First-principles data

When YFeGa2 (Cmmm) is calculated with r2SCAN meta-GGA, the electrons per atom (filled shells, Y 4d) is 2.0, the band centre from the Fermi level (filled shells, Y 4d) is -2.13 eV, the electrons per atom (filled shells, Fe 3d) is 6.7, the band centre from the Fermi level (filled shells, Fe 3d) is -2.47 eV, the electrons per atom (filled shells, Ga 4s) is 1.1 and the band centre from the Fermi level (filled shells, Ga 4s) is -6.73 eV.
When Hf<sub>2</sub>Pt<sub>2</sub>GaSb (I-42d) is calculated with r2SCAN meta-GGA, the electrons per atom (filled shells, Ga 4p) is 2.5, the band centre from the valence band top (filled shells, Ga 4p) is -2.42 eV, the electrons per atom (filled shells, Sb 5s) is 1.5, the band centre from the valence band top (filled shells, Sb 5s) is -10.28 eV, the electrons per atom (filled shells, Sb 5p) is 3.6 and the band centre from the valence band top (filled shells, Sb 5p) is -3.83 eV.
We ran r2SCAN meta-GGA on BaNi<sub>2</sub>Al<sub>5</sub> (Immm) and found that its electrons per atom (filled shells, Ba 5p) is 5.9, its band centre from the Fermi level (filled shells, Ba 5p) is -13.10 eV, its electrons per atom (filled shells, Ni 3d) is 8.9, its band centre from the Fermi level (filled shells, Ni 3d) is -2.27 eV, its electrons per atom (filled shells, Al 3p) is 2.3 and its band centre from the Fermi level (filled shells, Al 3p) is -3.11 eV.
When Sn<sub>3</sub>GeO<sub>5</sub> (P2<sub>1</sub>) is calculated with r2SCAN meta-GGA, the electrons per atom (filled shells, Sn 5s) is 1.6, the band centre from the valence band top (filled shells, Sn 5s) is -4.77 eV, the electrons per atom (filled shells, Sn 5p) is 1.2, the band centre from the valence band top (filled shells, Sn 5p) is -3.86 eV, the electrons per atom (filled shells, Ge 4s) is 0.6 and the band centre from the valence band top (filled shells, Ge 4s) is -9.01 eV.
We ran r2SCAN meta-GGA on HfZr<sub>2</sub>Ni<sub>4</sub>Sb<sub>4</sub> (I-42m) and found that its electrons per atom (filled shells, Hf 5d) is 3.1, its band centre from the valence band top (filled shells, Hf 5d) is -2.36 eV, its electrons per atom (filled shells, Zr 4d) is 3.2, its band centre from the valence band top (filled shells, Zr 4d) is -2.35 eV, its electrons per atom (filled shells, Ni 3d) is 8.9 and its band centre from the valence band top (filled shells, Ni 3d) is -1.91 eV.
When Cm<sub>5</sub>Ru<sub>2</sub>O<sub>12</sub> (C2/m) is calculated with r2SCAN meta-GGA, the electrons per atom (filled shells, Cm 6d) is 1.2, the band centre from the valence band top (filled shells, Cm 6d) is -3.56 eV, the electrons per atom (filled shells, Cm 5f) is 7.1, the band centre from the valence band top (filled shells, Cm 5f) is -1.25 eV, the electrons per atom (filled shells, Ru 4d) is 5.8 and the band centre from the valence band top (filled shells, Ru 4d) is -4.00 eV.
We ran r2SCAN meta-GGA on Ti<sub>3</sub>MoAs<sub>4</sub> (P-3m1) and found that its electrons per atom (filled shells, As 4p) is 3.8 and its band centre from the Fermi level (filled shells, As 4p) is -3.82 eV.
When Zr<sub>3</sub>IrC (Cmcm) is calculated with r2SCAN meta-GGA, the electrons per atom (filled shells, Zr 4d) is 2.9, the band centre from the Fermi level (filled shells, Zr 4d) is -2.30 eV, the electrons per atom (filled shells, Ir 5d) is 7.9, the band centre from the Fermi level (filled shells, Ir 5d) is -3.04 eV, the electrons per atom (filled shells, C 2p) is 3.3 and the band centre from the Fermi level (filled shells, C 2p) is -2.88 eV.
When Tl<sub>2</sub>Ce<sub>2</sub>PaS<sub>6</sub> (C2/m) is calculated with r2SCAN+rVV10, the electrons per atom (filled shells, Tl 6s) is 1.9, the band centre from the valence band top (filled shells, Tl 6s) is -5.51 eV, the electrons per atom (filled shells, Tl 6p) is 0.8, the electrons per atom (filled shells, Ce 5d) is 1.7, the electrons per atom (filled shells, Ce 4f) is 1.2 and the band centre from the valence band top (filled shells, Ce 4f) is -0.60 eV.
We ran r2SCAN meta-GGA on Pd6Zn5 (Immm) and found that its electrons per atom (filled shells, Pd 4d) is 9.6, its band centre from the Fermi level (filled shells, Pd 4d) is -3.20 eV, its electrons per atom (filled shells, Zn 3d) is 10 and its band centre from the Fermi level (filled shells, Zn 3d) is -7.48 eV.
When ordered Sr<sub>3</sub>Mg<sub>1.5</sub>Zn<sub>0.5</sub> (P2<sub>1</sub>/m) is calculated with r2SCAN meta-GGA, the electrons per atom (filled shells, Zn 3d) is 10 and the band centre from the Fermi level (filled shells, Zn 3d) is -7.14 eV.
When SrCo<sub>4</sub>B<sub>4</sub> (P4<sub>2</sub>/n) is calculated with r2SCAN meta-GGA, the electrons per atom (filled shells, Co 3d) is 7.8, the band centre from the Fermi level (filled shells, Co 3d) is -2.46 eV, the electrons per atom (filled shells, B 2p) is 2.7 and the band centre from the Fermi level (filled shells, B 2p) is -4.23 eV.